Sb(01-12)/1L-MoTe2
functional: r2SCAN+rVV10 with HSE06 band edges
remark: this method failed a lab check: a barrier's change between two contacts, against spectra
n-type barrier height: 0.603 eV
p-type barrier height: 0.773 eV

fcc Au(111) deposited on tetragonal NaMgAs(001), fit 2
functional: r2SCAN+rVV10 with HSE06 band edges
remark: this method failed a lab check: a barrier's change between two metals on one substrate
n-type barrier height: 1.13 eV
p-type barrier height: 0.625 eV

fcc Ag(111) deposited on stannite Ag2ZnSnS4(001)
functional: r2SCAN+rVV10 with HSE06 band edges
remark: this method failed a lab check: a barrier's change between two metals on one substrate
n-type barrier height: 0.246 eV
p-type barrier height: 1.08 eV

trigonal TiSe2(0001) deposited on fluorite CaF2(111)
functional: r2SCAN+rVV10 with HSE06 band edges
remark: this method failed a lab check: a barrier's change between two metals on one substrate
n-type barrier height: 5.26 eV
p-type barrier height: 4.24 eV

Zr5Si3 on Si(110), with segregated Sr
functional: r2SCAN with HSE06 band edges
remark: this method failed its lab check
n-type barrier height: 0.41 eV
p-type barrier height: 0.71 eV

C15 YPt2(110) deposited on cubic Li3Sb(110), fit 2
functional: r2SCAN+rVV10 with HSE06 band edges
remark: this method failed a lab check: a barrier's change between two metals on one substrate
n-type barrier height: 0.438 eV
p-type barrier height: 0.591 eV

cubic YPt3(110) deposited on orthorhombic AlInN2(100) [wurtzite (11-20)]
functional: r2SCAN+rVV10 with HSE06 band edges
remark: this method failed a lab check: a barrier's change between two metals on one substrate
n-type barrier height: 0.96 eV
p-type barrier height: 1.55 eV

P-3m1 Ag2F(10-10) on P4/nmm LaCuOS(101)
functional: r2SCAN+rVV10 with HSE06 band edges
remark: this method failed a lab check: a barrier's change between two metals on one substrate
n-type barrier height: 2.23 eV
p-type barrier height: 0.626 eV

amorphous Si0.7Er0.3O1.85 on 4H-SiC
functional: r2SCAN with hybrid band edges
remark: a learned potential made the glass; this method failed a lab check: barrier for electrons; 4f levels left out
conduction-band offset (Si0.7Er0.3O1.85 minus 4H-SiC): 2.209 eV

IrTe2/1L-HfS2
functional: r2SCAN+rVV10 with HSE06 band edges
remark: this method failed a lab check: a barrier's change between two contacts, against spectra
n-type barrier height: 0.299 eV
p-type barrier height: 1.754 eV

RhTe2/1L-ZrSe2
functional: r2SCAN+rVV10 with HSE06 band edges
remark: this method failed a lab check: a barrier's change between two contacts, against spectra
n-type barrier height: 0.27 eV
p-type barrier height: 0.773 eV

Cl interstitial at the Y3Si5(0001)/Si(111) interface, 1.3·10¹⁴ at./cm²
functional: HSE
remark: another sort of site lies lower; a lone dopant may differ; an idealized interface; the same calculation in r2SCAN failed its lab check
Schottky barrier height for electrons, φ_Bn: 0.25 eV
p-type Schottky barrier height: 0.90 eV

rhombohedral NiS(02-21) deposited on Ruddlesden-Popper Ba2ZrS4(001)
functional: r2SCAN+rVV10 with HSE06 band edges
remark: this method failed a lab check: a barrier's change between two metals on one substrate
n-type barrier height: 0.0645 eV
p-type barrier height: 1.30 eV

cubic V3Sb(111) deposited on trigonal Nd2O2S(0001)
functional: r2SCAN+rVV10 with HSE06 band edges
remark: this method failed a lab check: a barrier's change between two metals on one substrate; 4f levels left out
n-type barrier height: 0.92 eV
p-type barrier height: 2.97 eV

TaNi2 contact on AlN(000-1)
functional: r2SCAN with HSE06 band edges
remark: this method failed its lab check
n-type barrier height: 2.35 eV
p-type barrier height: 3.26 eV

orthorhombic FeAl3Si2(001) deposited on hexagonal SrCuAs(10-10)
functional: r2SCAN+rVV10 with HSE06 band edges
remark: this method failed a lab check: a barrier's change between two metals on one substrate
n-type barrier height: 0.56 eV
p-type barrier height: -0.04 eV